Calculated properties

Nb3Si2 in P4/mbm, #127, (100)-oriented surface, 13.4 Å film / DFT (r2SCAN) / surface energy 2.6 J m⁻²
cubic Laves phase YbAl2 / DFT (r2SCAN) / imaginary part of the interband dielectric function at 0.5 eV 96 / imaginary part of the interband dielectric function at 0.75 eV 94 / imaginary part of the interband dielectric function at 1 eV 34 / imaginary part of the interband dielectric function at 1.25 eV 22 / imaginary part of the interband dielectric function at 1.5 eV 21 / imaginary part of the interband dielectric function at 2 eV 20
TiNb14Ir in Cmmm, #65 / DFT (r2SCAN) / magnetization 0.056 T / spin polarisation P(EF) -1 %
TaPtS5 in Cmcm, #63 / HSE06+SOC / undoped electrical conductivity over relaxation time along the a axis at room temperature 260 ×10¹⁸ per Ω m s / undoped electrical conductivity over relaxation time along the a axis at 600 K 260 ×10¹⁸ per Ω m s / undoped electrical conductivity over relaxation time along the a axis at 900 K 270 ×10¹⁸ per Ω m s
Y2C in P-3m1, #164 / r2SCAN+rVV10 / L* (CIELAB colour) 63 / a* -4 / b* value 2 / C* 4
α-LiSiON, at 600 K / DFT (r2SCAN) / median phonon group velocity (heat-carrying modes, minimum-κ direction) 3.1 km/s / median heat-carrier lifetime in the least thermally conductive direction 5.7 ps
NiSe5SF2 in P1, #1 / rev-vdW-DF2 / electron effective mass 0.96 m₀
Mg5(BO3)3F in Pnma, #62 / DFT (r2SCAN) / dNN(B–O) 1.37 Å / dNN(Mg–F) 1.98 Å / dNN(Mg–O) 2.04 Å